r²SCAN+rVV10 predicts that CrMoCo$_{8}$ (P4/m) (remark: doubtful) has a unit cell volume (Z = 1) of 113.3 Å³ and a volume per atom of 11.33 Å³.

PET-MAD-S 1.6 (machine-learned potential) predicts that PdCu$_{4}$Sn (F$\bar{4}$3m) has a cell volume V of 326.9 Å³ and a number of atoms in the cell of 24.

DFT-r2SCAN predicts that CeCuSb (P6$_{3}$/mmc) has a volume of the unit cell (Z = 4) of 289.2 Å³.

revPBE gives YbB$_{6}$ (Pm$\bar{3}$m) a cell volume V of 71.40 Å³ and a number of atoms in the cell of 7.

DFT (LDA) gives GaAlN$_{2}$ (R$\bar{3}$m) a unit cell volume (hexagonal axes) of 104.6 Å³ and a number of atoms in the cell of 12.

DFT-r2SCAN gives zinc-blende ZnS (F-43m) a volume of the unit cell of 155.5 Å³, a number of atoms in the cell of 8 and a volume per atom of 19.44 Å³.

vdW-DF2 gives rhombohedral BiI$_{3}$ (R$\bar{3}$) a unit cell volume (hexagonal axes, Z = 6) of 1159 Å³.

DFT-r2SCAN gives VWIn (P4/nmm) a cell volume V of 106.5 Å³ and a number of atoms in the cell of 6.

DFT-r2SCAN gives UAs$_{2}$ (P4/nmm) a unit cell volume of 131.5 Å³ and a number of formula units Z of 2.

PET-OMAD-S (machine-learned potential) predicts that Hf$_{3}$WGe$_{3}$Si$_{5}$ (P2) has a volume of the conventional unit cell (12 atoms) of 187.9 Å³ and a volume per atom of 15.66 Å³.

r²SCAN+rVV10 gives In$_{2}$TeO$_{5}$ (P$\bar{1}$) a unit-cell volume (16 atoms) of 241.3 Å³ and a volume per atom of 15.08 Å³.

mBEEF gives NbMo$_{4}$PtAl$_{2}$ (Pm) a cell volume of 121.5 Å³ and a number of formula units Z of 1.